V2MoTe5Se (space group Cm) | r2SCAN+rVV10 | stiffness coefficient c11 105 GPa | stiffness coefficient c12 31.0 GPa | stiffness coefficient c13 15.4 GPa | stiffness coefficient c22 102 GPa | stiffness coefficient c23 15.0 GPa | stiffness coefficient c33 30.3 GPa
tetragonal Zr4GeP (space group No. 124) | DFT (r2SCAN) | stiffness coefficient c11 259 GPa | stiffness coefficient c12 72.1 GPa | stiffness coefficient c13 78.4 GPa | stiffness coefficient c33 233 GPa | stiffness coefficient c44 112 GPa | stiffness coefficient c66 86.4 GPa
monoclinic Sr2CoRuO6 (space group No. 12) | r2SCAN+U | stiffness coefficient c44 62.8 GPa | stiffness coefficient c55 89.9 GPa | stiffness coefficient c66 65.6 GPa | stiffness coefficient c15 2.6 GPa | stiffness coefficient c25 -5.3 GPa | stiffness coefficient c35 -1.9 GPa
orthorhombic Sc6Ag5Ga (space group No. 65) | DFT (r2SCAN) | stiffness coefficient c11 147 GPa | stiffness coefficient c12 43.8 GPa | stiffness coefficient c13 75.3 GPa | stiffness coefficient c22 147 GPa | stiffness coefficient c23 74.2 GPa | stiffness coefficient c33 117 GPa
tavorite-type lithium iron fluorosulphate | r2SCAN+U | stiffness coefficient c11 121 GPa | stiffness coefficient c12 53.2 GPa | stiffness coefficient c13 34.8 GPa | stiffness coefficient c22 97.9 GPa | stiffness coefficient c23 48.2 GPa | stiffness coefficient c33 83.0 GPa
tetragonal HfP2S8 (space group No. 118) | r2SCAN+rVV10 | stiffness coefficient c11 48.6 GPa | stiffness coefficient c12 18.4 GPa | stiffness coefficient c13 8.6 GPa | stiffness coefficient c33 18.4 GPa | stiffness coefficient c44 3.0 GPa | stiffness coefficient c66 12.5 GPa
YIr6B5 (space group C2/m) | DFT (r2SCAN) | stiffness coefficient c44 52.1 GPa | stiffness coefficient c55 99.0 GPa | stiffness coefficient c66 154 GPa | stiffness coefficient c15 -3.9 GPa | stiffness coefficient c25 15.4 GPa | stiffness coefficient c35 11.6 GPa
FeSc2VO6 (space group P1) | r2SCAN+U | stiffness coefficient c11 309 GPa | stiffness coefficient c12 159 GPa | stiffness coefficient c13 121 GPa | stiffness coefficient c22 269 GPa | stiffness coefficient c23 113 GPa | stiffness coefficient c33 240 GPa
triclinic FeCo3 (space group No. 2) | DFT (r2SCAN) | stiffness coefficient c44 139 GPa | stiffness coefficient c55 122 GPa | stiffness coefficient c66 130 GPa | stiffness coefficient c14 -10.4 GPa | stiffness coefficient c15 43.1 GPa | stiffness coefficient c16 24.8 GPa
triclinic C7H6N6O6 (space group No. 2) | r2SCAN+rVV10 | stiffness coefficient c45 1.3 GPa | stiffness coefficient c46 1.1 GPa | stiffness coefficient c56 1.8 GPa
tetragonal Zr2Ni3PdIn2 (space group No. 115) | DFT (r2SCAN) | stiffness coefficient c11 229 GPa | stiffness coefficient c12 98.6 GPa | stiffness coefficient c13 132 GPa | stiffness coefficient c33 195 GPa | stiffness coefficient c44 65.3 GPa | stiffness coefficient c66 36.3 GPa
La3GaSi (space group P21/m) | DFT (r2SCAN) | stiffness coefficient c11 109 GPa | stiffness coefficient c12 34.0 GPa | stiffness coefficient c13 35.1 GPa | stiffness coefficient c22 95.5 GPa | stiffness coefficient c23 39.8 GPa | stiffness coefficient c33 27.5 GPa
ZnSeO4·H2O (space group C2/c) | DFT (r2SCAN) | stiffness coefficient c11 121 GPa | stiffness coefficient c12 58.3 GPa | stiffness coefficient c13 31.4 GPa | stiffness coefficient c22 84.2 GPa | stiffness coefficient c23 31.0 GPa | stiffness coefficient c33 80.5 GPa
monoclinic Y2IrSn (space group No. 11) | DFT (r2SCAN) | stiffness coefficient c44 47.4 GPa | stiffness coefficient c55 34.4 GPa | stiffness coefficient c66 38.9 GPa | stiffness coefficient c15 -10.2 GPa | stiffness coefficient c25 6.2 GPa | stiffness coefficient c35 7.3 GPa
triclinic Sc(OH)I2·5H2O (space group No. 2) | r2SCAN+rVV10 | stiffness coefficient c44 9.2 GPa | stiffness coefficient c55 9.5 GPa | stiffness coefficient c66 6.4 GPa | stiffness coefficient c14 0.8 GPa | stiffness coefficient c15 -5.4 GPa | stiffness coefficient c16 3.2 GPa
Na4Cd2Si3O10 (space group C2/c) | DFT (r2SCAN) | stiffness coefficient c11 121 GPa | stiffness coefficient c12 60.6 GPa | stiffness coefficient c13 36.5 GPa | stiffness coefficient c22 144 GPa | stiffness coefficient c23 62.6 GPa | stiffness coefficient c33 123 GPa
triclinic C20H10N4O2 (space group No. 2) | r2SCAN+rVV10 | stiffness coefficient c44 9.7 GPa | stiffness coefficient c55 10.4 GPa | stiffness coefficient c66 10.6 GPa | stiffness coefficient c14 -2.8 GPa | stiffness coefficient c15 -0.6 GPa | stiffness coefficient c16 2.0 GPa
trigonal MgAg3Zn8 (space group No. 156) | DFT (r2SCAN) | stiffness coefficient c11 173 GPa | stiffness coefficient c12 53.9 GPa | stiffness coefficient c13 58.8 GPa | stiffness coefficient c33 156 GPa | stiffness coefficient c44 36.8 GPa | stiffness coefficient c14 0.5 GPa
trigonal GdAl2Si2 (space group No. 164) | DFT (r2SCAN) | stiffness coefficient c11 137 GPa | stiffness coefficient c12 51.9 GPa | stiffness coefficient c13 55.3 GPa | stiffness coefficient c33 134 GPa | stiffness coefficient c44 56.0 GPa | stiffness coefficient c14 17.2 GPa
triclinic Ni2Cu3Zn2 (space group No. 2) | DFT (r2SCAN) | stiffness coefficient c45 17.1 GPa | stiffness coefficient c46 9.8 GPa | stiffness coefficient c56 10.5 GPa
triclinic C3H4N3ORbS3 (space group No. 2) | r2SCAN+rVV10 | stiffness coefficient c11 21.0 GPa | stiffness coefficient c12 12.7 GPa | stiffness coefficient c13 12.0 GPa | stiffness coefficient c22 51.7 GPa | stiffness coefficient c23 13.1 GPa | stiffness coefficient c33 38.3 GPa
trigonal Rh2In2Sn (space group No. 164) | DFT (r2SCAN) | stiffness coefficient c11 206 GPa | stiffness coefficient c12 103 GPa | stiffness coefficient c13 92.8 GPa | stiffness coefficient c33 226 GPa | stiffness coefficient c44 55.4 GPa | stiffness coefficient c14 -1.8 GPa
monoclinic La5Al (space group No. 12) | DFT (r2SCAN) | stiffness coefficient c46 -3.2 GPa
monoclinic Zn2VO3(PO4) (space group No. 8) | DFT (r2SCAN) | stiffness coefficient c11 147 GPa | stiffness coefficient c12 93.2 GPa | stiffness coefficient c13 108 GPa | stiffness coefficient c22 191 GPa | stiffness coefficient c23 120 GPa | stiffness coefficient c33 212 GPa